{"compound": "KFeZrS3", "space_group": "Cmcm", "method": "r2SCAN meta-GGA", "calculated energy gap for the semiconducting spin direction [eV]": 1.10}
{"compound": "Rb2TmTe3O12", "space_group": "R-3m, no. 166", "method": "r2SCAN meta-GGA", "remark": "4f levels left out", "calculated energy gap for the semiconducting spin direction [eV]": 2.59}